Simulation summary

Ag₂HfBr₄Cl₂ [C2/m]; rVV10 (remark: doubtful); electron effective mass: 0.64 m0
GeTaS₂ [P6₃/mmc]; DFT-r2SCAN; S 3p-band center vs. EF (occupied states): -4.06 eV
La3CuSnS7 [P63], electrons; r2SCAN with spin–orbit coupling; peak τ-scaled power factor σS²/τ at room temperature: 12 ×10¹⁰ W/(m K² s); peak τ-scaled power factor σS²/τ at 600 K: 19 ×10¹⁰ W/(m K² s); peak τ-scaled power factor σS²/τ at 900 K: 22 ×10¹⁰ W/(m K² s)
TaSn2S2Se4 [C2/m]; r2SCAN+D3(BJ); atomic volume: 24.4 Å3/atom
Ia3̄ scandium oxide (110)/Fm3̄m hafnium oxide (110) interface; r2SCAN+rVV10; work of interfacial separation: 3.30 J m⁻²; shortest interfacial contact distance: 2.04 Å; interface dipole: -0.369 eV
barium tetragermanate [P321]; DFT-r2SCAN (remark: signs depend on the cell's orientation); SHG coefficient d11: -0.29 pm/V
B8O [P21/m]; DFT-r2SCAN; electron effective mass: 1.60 m0
D8m pentamolybdenum trisilicide, T/K = 300; DFT-r2SCAN (remark: metallic, and in good metals electrons carry most of the heat; the lattice part leaves out scattering by electrons, so may be too high); κel at room temperature from the Wiedemann–Franz relation: 17 W m⁻¹ K⁻¹; κph: 15 W m⁻¹ K⁻¹; monoisotopic lattice thermal conductivity: 16 W m⁻¹ K⁻¹; lattice thermal conductivity of a polycrystal with 100 nm grains: 8.5 W m⁻¹ K⁻¹; lattice thermal diffusivity αL: 5.8 mm²/s; constant-volume heat capacity: 2.57 MJ/(m³ K); heat-capacity-weighted anharmonic phonon linewidth as a percentage of frequency: 0.59 [observed: thermal conductivity 21.8 W/(m K) (293 K)]
CaPd₄AlSn₂ [R3̄m]; DFT-r2SCAN; bare intraband plasma frequency ħω_p: 6.12 eV; lowest principal unscreened plasma frequency: 4.92 eV; lowest plasmon energy: 12.28 eV; negative of the ratio of the real to the imaginary part of the permittivity at 633 nm: 0.60; solar absorptance at zero transmittance: 34 %; visible light transmission (VLT) through a 10 nm film: 42 %
LaTaO4 [I41/a]; HSE06+BSE (remark: doubtful); binding energy Eb of the lowest-energy direct exciton: 0.855 eV; energy of the first bright exciton: 5.728 eV; index of refraction n at a wavelength of 589 nm accounting for electron-hole attraction: 2.113
Na₃ErCl₆ [P2₁/c]; r2SCAN+rVV10; one-dimensional r.m.s. amplitude of vibration of sodium atoms at 0 K: 0.081 Å; one-dimensional r.m.s. amplitude of vibration of erbium atoms at 0 K: 0.039 Å; one-dimensional r.m.s. amplitude of vibration of chlorine atoms at 0 K: 0.066 Å
TlAg₂TcCl₈ [P1̄]; r2SCAN+rVV10; EFG Vzz (Tl): 21.1 ×10²¹ V/m²; η of the EFG at Tl: 0.91; EFG Vzz (Ag): -5.43 ×10²¹ V/m²; η of the EFG at Ag: 0.27; EFG Vzz (Tc): 3.25 ×10²¹ V/m²; η of the EFG at Tc: 0.20